According to r2SCAN+rVV10 with HSE06 band edges, Te on Zn's site in Mg3ZnTe4 (space group P-43m) has a ZPL (h⁺ capture at q = -1) of 1.83 eV, a reorganisation energy λ for hole capture by a centre of charge -1 of 0.85 eV, a mean phonon energy Eph for capture of a hole by the -1 charge state of 13 meV, a Huang–Rhys factor S (lower bound, hole capture, q = -1) of 66.0, a classical hole capture barrier from the configuration coordinate diagram (initial charge -1) of 0.28 eV and a PL peak position for radiative hole capture by the -1 charge state of 0.98 eV. According to r2SCAN with HSE06 band edges, interstitial lanthanum (La_i) in layered perovskite lanthanum dititanate (space group No. 4) (remark: further charges may be stable) has a ZPL (h⁺ capture at q = +2) of 3.80 eV, a reorganisation energy λ for hole capture by a centre of charge +2 of 0.84 eV, a mean phonon energy Eph for capture of a hole by the +2 charge state of 73 meV, a Huang–Rhys factor S (lower bound, hole capture, q = +2) of 11.6, a classical hole capture barrier from the configuration coordinate diagram (initial charge +2) of 2.60 eV and a PL peak position for radiative hole capture by the +2 charge state of 2.96 eV. According to r2SCAN with HSE06 band edges, selenium on the silicon site (Se_Si) in tetragonal La4Si2O7Se3 (space group No. 141) has a ZPL (h⁺ capture at q = -4) of 1.79 eV, a reorganisation energy λ for hole capture by a centre of charge -4 of 0.85 eV, a PL peak position for radiative hole capture by the -4 charge state of 0.94 eV and a PL band width W(300 K) for hole capture by the -4 state of 0.51 eV. At the r2SCAN with HSE06 band edges level, a nitrogen-on-oxygen substitution (N_O) in rhombohedral Y6TeO12 (space group No. 148) (18f lattice site located at 0.04, 0.18, 0.89) shows a zero-phonon line for electron capture in charge state 0 of 2.70 eV and an average phonon energy ⟨ħω⟩ for electron trapping at a defect of charge 0 of 55 meV. At the r2SCAN+rVV10 with HSE06 band edges level, a cadmium-site vacancy (V_Cd) in tetragonal MgCd2ZnTe4 (space group No. 82) (Wyck. 2c, x/a = 0, y/b = 0.5, z/c = 0.25) (remark: further charges may be stable) shows a zero-phonon line for electron capture in charge state -1 of 1.22 eV, a relaxation energy E_rel (electron capture, initial charge -1) of 0.36 eV, an average phonon energy ⟨ħω⟩ for electron trapping at a defect of charge -1 of 16 meV, a Huang–Rhys factor (lower bound) for electron capture in the -1 charge state of 22.0, a classical electron capture barrier ΔEb (initial charge -1) of 0.53 eV and a vertical emission energy for radiative electron capture by the -1 state of 0.87 eV. At the r2SCAN+rVV10 with HSE06 band edges level, Ni on Sc's site in ScAsS3 (space group Pnma) shows a zero-phonon line for electron capture in charge state +1 of 0.96 eV, a relaxation energy E_rel (electron capture, initial charge +1) of 0.51 eV, an average phonon energy ⟨ħω⟩ for electron trapping at a defect of charge +1 of 30 meV, a Huang–Rhys factor (lower bound) for electron capture in the +1 charge state of 17.2, a classical electron capture barrier ΔEb (initial charge +1) of 0.10 eV and a vertical emission energy for radiative electron capture by the +1 state of 0.45 eV. According to r2SCAN with HSE06 band edges, interstitial oxygen (O_i) in zircon (ZrSiO4) (remark: further charges may be stable) has a zero-phonon line for electron capture in charge state 0 of 3.36 eV and a classical electron capture barrier ΔEb (initial charge 0) of 0.01 eV. According to r2SCAN+rVV10 with HSE06 band edges, Se on Ge's site in GeSeS (space group P21/c) (remark: further charges may be stable) has a zero-phonon line for electron capture in charge state +2 of 1.67 eV, a relaxation energy E_rel (electron capture, initial charge +2) of 0.48 eV, an average phonon energy ⟨ħω⟩ for electron trapping at a defect of charge +2 of 23 meV, a Huang–Rhys factor (lower bound) for electron capture in the +2 charge state of 20.4, a classical electron capture barrier ΔEb (initial charge +2) of 0.75 eV and a vertical emission energy for radiative electron capture by the +2 state of 1.19 eV. According to r2SCAN with HSE06 band edges, a potassium-site vacancy (V_K) in triclinic K2Zn(H2P2O7)2·2H2O (space group No. 2) (remark: further charges may be stable) has a zero-phonon line for electron capture in charge state 0 of 5.07 eV, a relaxation energy E_rel (electron capture, initial charge 0) of 1.76 eV, an average phonon energy ⟨ħω⟩ for electron trapping at a defect of charge 0 of 104 meV, a Huang–Rhys factor (lower bound) for electron capture in the 0 charge state of 16.9, a classical electron capture barrier ΔEb (initial charge 0) of 1.55 eV and a vertical emission energy for radiative electron capture by the 0 state of 3.30 eV. At the r2SCAN with HSE06 band edges level, a nitrogen-site vacancy (V_N) in cubic Li3AlN2 (lithium aluminum nitride) (space group No. 206) (8a position with (x, y, z) = (0, 0, 0)) shows a zero-phonon line for electron capture in charge state +2 of 3.03 eV, an average phonon energy ⟨ħω⟩ for electron trapping at a defect of charge +2 of 69 meV and a vertical emission energy for radiative electron capture by the +2 state of 2.36 eV. According to r2SCAN+rVV10 with HSE06 band edges, F on S's site in Ge8Se7S (space group P-1) has a zero-phonon line for electron capture in charge state 0 of 0.74 eV and a classical electron capture barrier ΔEb (initial charge 0) of 0.04 eV. At the r2SCAN with HSE06 band edges level, a vanadium-site vacancy (v_V) in columbite-type magnesium metavanadate shows a ZPL (h⁺ capture at q = -1) of 2.09 eV. According to r2SCAN+rVV10 with HSE06 band edges, a sulfur-site vacancy (V_S) in rhombohedral InS (indium monosulfide) (space group No. 160) (3a position with (x, y, z) = (0, 0, 0.5)) has a ZPL (h⁺ capture at q = -1) of 1.48 eV, a reorganisation energy λ for hole capture by a centre of charge -1 of 0.30 eV, a mean phonon energy Eph for capture of a hole by the -1 charge state of 19 meV, a Huang–Rhys factor S (lower bound, hole capture, q = -1) of 15.6, a classical hole capture barrier from the configuration coordinate diagram (initial charge -1) of 1.15 eV and a PL peak position for radiative hole capture by the -1 charge state of 1.18 eV. According to r2SCAN with HSE06 band edges, a selenium-on-chlorine substitution (Se_Cl) in PbFCl-type neodymium oxychloride has a zero-phonon line for electron capture in charge state 0 of 4.06 eV, a relaxation energy E_rel (electron capture, initial charge 0) of 0.83 eV, an average phonon energy ⟨ħω⟩ for electron trapping at a defect of charge 0 of 36 meV, a Huang–Rhys factor (lower bound) for electron capture in the 0 charge state of 23.0, a classical electron capture barrier ΔEb (initial charge 0) of 3.13 eV and a vertical emission energy for radiative electron capture by the 0 state of 3.23 eV. At the r2SCAN with HSE06 band edges level, a sulfur-site vacancy (V_S) in monoclinic Zn3TeS2 (space group No. 9) (4a position with (x, y, z) = (0.4, 0.26, 0.64)) shows a ZPL (h⁺ capture at q = +1) of 1.65 eV, a mean phonon energy Eph for capture of a hole by the +1 charge state of 13 meV and a classical hole capture barrier from the configuration coordinate diagram (initial charge +1) of 0.11 eV. According to r2SCAN with HSE06 band edges, substitutional sodium (Na_C) in cubic C (carbon) (space group No. 227) has a ZPL (h⁺ capture at q = -1) of 3.40 eV, a reorganisation energy λ for hole capture by a centre of charge -1 of 0.13 eV, a mean phonon energy Eph for capture of a hole by the -1 charge state of 112 meV, a Huang–Rhys factor S (lower bound, hole capture, q = -1) of 1.2, a classical hole capture barrier from the configuration coordinate diagram (initial charge -1) of 19.87 eV and a PL peak position for radiative hole capture by the -1 charge state of 3.27 eV. At the r2SCAN with HSE06 band edges level, a chlorine-on-oxygen substitution (Cl_O) in orthorhombic Ca2PdO4 (space group No. 55) (4g site at (0.21, 0.05, 0)) shows a ZPL (h⁺ capture at q = 0) of 1.48 eV, a reorganisation energy λ for hole capture by a centre of charge 0 of 0.69 eV, a mean phonon energy Eph for capture of a hole by the 0 charge state of 43 meV, a Huang–Rhys factor S (lower bound, hole capture, q = 0) of 16.1, a classical hole capture barrier from the configuration coordinate diagram (initial charge 0) of 0.23 eV and a PL peak position for radiative hole capture by the 0 charge state of 0.80 eV. According to r2SCAN with HSE06 band edges, interstitial Ga in chalcopyrite AgGaS2 (space group I-42d) (remark: further charges may be stable) has a zero-phonon line for electron capture in charge state +2 of 1.71 eV and an average phonon energy ⟨ħω⟩ for electron trapping at a defect of charge +2 of 32 meV. According to r2SCAN with HSE06 band edges, an oxygen-site vacancy (V_O) in monoclinic Sr2CaMoO6 (space group No. 14) (4e Wyckoff site, (x, y, z) = (0.36, 0.23, 0.05)) (remark: further charges may be stable) has a ZPL (h⁺ capture at q = +1) of 2.65 eV, a reorganisation energy λ for hole capture by a centre of charge +1 of 0.83 eV, a mean phonon energy Eph for capture of a hole by the +1 charge state of 78 meV, a Huang–Rhys factor S (lower bound, hole capture, q = +1) of 10.7, a classical hole capture barrier from the configuration coordinate diagram (initial charge +1) of 1.00 eV and a PL peak position for radiative hole capture by the +1 charge state of 1.82 eV. According to r2SCAN with HSE06 band edges, interstitial O in Sr2CaO3 (space group P-3m1) has a ZPL (h⁺ capture at q = -2) of 2.78 eV, a reorganisation energy λ for hole capture by a centre of charge -2 of 1.27 eV, a mean phonon energy Eph for capture of a hole by the -2 charge state of 38 meV, a Huang–Rhys factor S (lower bound, hole capture, q = -2) of 33.7, a classical hole capture barrier from the configuration coordinate diagram (initial charge -2) of 0.45 eV and a PL peak position for radiative hole capture by the -2 charge state of 1.51 eV. According to r2SCAN with HSE06 band edges, Si vacancy in CaZrSi2O7 (space group C2) has a zero-phonon line for electron capture in charge state -3 of 3.49 eV, a relaxation energy E_rel (electron capture, initial charge -3) of 1.45 eV, an average phonon energy ⟨ħω⟩ for electron trapping at a defect of charge -3 of 67 meV, a Huang–Rhys factor (lower bound) for electron capture in the -3 charge state of 21.7, a classical electron capture barrier ΔEb (initial charge -3) of 0.72 eV and a vertical emission energy for radiative electron capture by the -3 state of 2.04 eV. According to r2SCAN with HSE06 band edges, a thulium-on-praseodymium substitution (Tm_Pr) in aragonite-type praseodymium borate has a zero-phonon line for electron capture in charge state +1 of 5.50 eV, a relaxation energy E_rel (electron capture, initial charge +1) of 1.19 eV, an average phonon energy ⟨ħω⟩ for electron trapping at a defect of charge +1 of 74 meV, a classical electron capture barrier ΔEb (initial charge +1) of 3.88 eV, a vertical emission energy for radiative electron capture by the +1 state of 4.30 eV and a PL FWHM (300 K, electron capture, initial charge +1) of 0.74 eV. According to r2SCAN with HSE06 band edges, a boron-on-tin substitution (B_Sn) in trigonal BaGaSnH (space group No. 156) has a zero-phonon line for electron capture in charge state 0 of 0.59 eV, a relaxation energy E_rel (electron capture, initial charge 0) of 0.24 eV, an average phonon energy ⟨ħω⟩ for electron trapping at a defect of charge 0 of 76 meV, a classical electron capture barrier ΔEb (initial charge 0) of 0.13 eV, a vertical emission energy for radiative electron capture by the 0 state of 0.35 eV and a PL FWHM (300 K, electron capture, initial charge 0) of 0.33 eV. At the DD-RSH-CAM level, Hf on W's site in 2H-WS2 (space group P63/mmc) shows a ZPL (h⁺ capture at q = -2) of 0.90 eV, a reorganisation energy λ for hole capture by a centre of charge -2 of 0.02 eV, a PL peak position for radiative hole capture by the -2 charge state of 0.89 eV and a PL band width W(300 K) for hole capture by the -2 state of 0.07 eV. At the r2SCAN+rVV10 with HSE06 band edges level, a magnesium-site vacancy (V_Mg) in rhombohedral MgCd4S5 (space group No. 160) (remark: further charges may be stable) shows a zero-phonon line for electron capture in charge state -1 of 1.09 eV, a relaxation energy E_rel (electron capture, initial charge -1) of 0.58 eV, an average phonon energy ⟨ħω⟩ for electron trapping at a defect of charge -1 of 29 meV, a Huang–Rhys factor (lower bound) for electron capture in the -1 charge state of 19.8, a classical electron capture barrier ΔEb (initial charge -1) of 0.11 eV and a vertical emission energy for radiative electron capture by the -1 state of 0.51 eV. According to r2SCAN with HSE06 band edges, germanium on the magnesium site (Ge_Mg) in orthorhombic Mg2GeSe4 (space group No. 62) (4a position with (x, y, z) = (0, 0, 0)) (remark: further charges may be stable) has a zero-phonon line for electron capture in charge state +1 of 1.56 eV, a relaxation energy E_rel (electron capture, initial charge +1) of 0.33 eV, an average phonon energy ⟨ħω⟩ for electron trapping at a defect of charge +1 of 24 meV, a Huang–Rhys factor (lower bound) for electron capture in the +1 charge state of 14.0, a classical electron capture barrier ΔEb (initial charge +1) of 1.12 eV and a vertical emission energy for radiative electron capture by the +1 state of 1.23 eV. At the r2SCAN+rVV10 with HSE06 band edges level, F on Se's site in CdGaSbSe (space group R3m) shows a zero-phonon line for electron capture in charge state 0 of 0.50 eV, an average phonon energy ⟨ħω⟩ for electron trapping at a defect of charge 0 of 7 meV and a classical electron capture barrier ΔEb (initial charge 0) of 0.01 eV. At the r2SCAN with HSE06 band edges level, an yttrium-site vacancy (V_Y) in Y3Ga5O12 garnet (remark: further charges may be stable) shows a zero-phonon line for electron capture in charge state -2 of 2.96 eV, a relaxation energy E_rel (electron capture, initial charge -2) of 1.24 eV, an average phonon energy ⟨ħω⟩ for electron trapping at a defect of charge -2 of 51 meV, a Huang–Rhys factor (lower bound) for electron capture in the -2 charge state of 24.4, a classical electron capture barrier ΔEb (initial charge -2) of 0.60 eV and a vertical emission energy for radiative electron capture by the -2 state of 1.73 eV. At the r2SCAN with HSE06 band edges level, a tellurium-on-bismuth substitution (Te_Bi) in monoclinic Y3BiO3 (space group No. 12) shows a ZPL (h⁺ capture at q = 0) of 0.55 eV, a reorganisation energy λ for hole capture by a centre of charge 0 of 0.17 eV, a PL peak position for radiative hole capture by the 0 charge state of 0.38 eV and a PL band width W(300 K) for hole capture by the 0 state of 0.22 eV. At the r2SCAN+rVV10 with HSE06 band edges level, an antimony-site vacancy (V_Sb) in trigonal BaMg2Sb2 (space group No. 164) (remark: further charges may be stable) shows a zero-phonon line for electron capture in charge state +2 of 1.18 eV, a relaxation energy E_rel (electron capture, initial charge +2) of 0.34 eV, an average phonon energy ⟨ħω⟩ for electron trapping at a defect of charge +2 of 18 meV, a Huang–Rhys factor (lower bound) for electron capture in the +2 charge state of 18.4, a classical electron capture barrier ΔEb (initial charge +2) of 0.53 eV and a vertical emission energy for radiative electron capture by the +2 state of 0.84 eV. At the r2SCAN with HSE06 band edges level, a tin-on-indium substitution (Sn_In) in monoclinic SrCuInS3 (space group No. 11) shows a ZPL (h⁺ capture at q = 0) of 0.86 eV and a classical hole capture barrier from the configuration coordinate diagram (initial charge 0) of 0.08 eV. According to r2SCAN with HSE06 band edges, interstitial sulfur (S_i) in monoclinic Ag2TeS3 (space group No. 9) has a zero-phonon line for electron capture in charge state +1 of 1.50 eV, a relaxation energy E_rel (electron capture, initial charge +1) of 0.19 eV, an average phonon energy ⟨ħω⟩ for electron trapping at a defect of charge +1 of 27 meV, a classical electron capture barrier ΔEb (initial charge +1) of 2.26 eV, a vertical emission energy for radiative electron capture by the +1 state of 1.31 eV and a PL FWHM (300 K, electron capture, initial charge +1) of 0.24 eV.